When Y2RhCuAl4 (#38) is calculated with DFT (r2SCAN), the N(EF) is 0.40 per eV per atom.